Ag$_{2}$Y$_{11}$Lu$_{11}$O$_{36}$ (space group P1)
functional: DFT (r2SCAN)
unit-cell volume: 859.8 Å³
number of atoms in the cell: 60
volume per atom: 14.33 Å³

SrFI (space group P4/nmm)
functional: DFT (LDA)
unit-cell volume: 145.9 Å³
number of atoms in the cell: 6

AlPt$_{4}$Y$_{2}$Si$_{3}$ (space group P$\bar{4}$m2)
functional: DFT (r2SCAN)
unit-cell volume: 173.7 Å³
number of formula units Z: 1
volume per atom: 17.37 Å³

NiF$_{3}$ (space group Pm$\bar{3}$m)
functional: MACE-MPA-0 (machine-learned potential)
unit-cell volume: 58.23 Å³
number of formula units Z: 1

WPd2Se6 (space group C2/m)
functional: rVV10
unit-cell volume (18 atoms): 392.5 Å³

GeAs$_{2}$S$_{2}$Te$_{2}$ (space group Imm2)
functional: DFT (r2SCAN)
unit-cell volume: 354.1 Å³
number of atoms in the cell: 14

Sc3SiO (space group P4/mbm)
functional: hybrid DFT (HSE06)
unit-cell volume: 159.7 Å³
number of formula units Z: 2
volume per atom: 15.97 Å³

beta-Si$_{3}$N$_{4}$ (space group P6$_{3}$/m)
functional: PET-OMat-S (machine-learned potential)
unit-cell volume (Z = 2): 148.6 Å³